DFT results

- ZrTe2(0001) on rhombohedral InSe(0001): r2SCAN+rVV10 with HSE06 band edges (remark: this method failed a lab check: a barrier's change between two metals on one substrate) electron Schottky barrier 0.529 eV, hole Schottky barrier 0.595 eV
- IrNiTb2 in P2_1/m, no. 11: r²SCAN resistivity ρ at 300 K 26.4 μΩ·cm
- Y3Rh3In2 in P63/mcm, neutral Y vacancy, 32-atom cell: OFR2 density of electronic states g(E) within roughly 0.4 eV on either side of the Fermi level 0.630 states/eV per atom
- TiSc2Ag2S6 in P-31m, no. 162, electron transport: r2SCAN+SOC (remark: The undoped crystal's own electrons and holes change the coefficient by 10 μV/K or more up to 10¹⁸ per cm³ at 600 K and up to 10¹⁹ at 900 K, and the second set's often at heavier doping and lower temperature too. Those values, of which some even have their sign reversed, hang on the gap, and on giving electrons and holes the same relaxation time. r2SCAN usually makes a gap too narrow. HSE06 gives these bands a gap of 1.23 eV) thermopower at room temperature for a doping level of 1e+18 cm⁻³ -566 uV/K, thermopower at room temperature for a doping level of 1e+19 cm⁻³ -369 uV/K, thermopower at room temperature for a doping level of 1e+20 cm⁻³ -185 uV/K, thermopower at room temperature for a doping level of 1e+21 cm⁻³ -58 uV/K
- Bi4Te4SeS in P2/m, no. 10: optB86b-vdW energy of mixing ΔE_mix (reference states: Bi2Te2Se and Bi2Te2S, both in space group R-3m) 2.290 meV atom⁻¹
- stannite Cu2ZnSiS4 in I-42m: r2SCAN+SOC thermopower S (undoped, T = 900 K) -622 uV/K
- Sc2Mg3 in R-3m: r²SCAN imaginary part of the dielectric constant due to interband transitions at 3 eV 7.4, imaginary part of the dielectric constant due to interband transitions at 5 eV 4.0
- Bi4AgTe2 in P-3m1, no. 164: r2SCAN+rVV10 formation energy per atom -0.11 eV atom⁻¹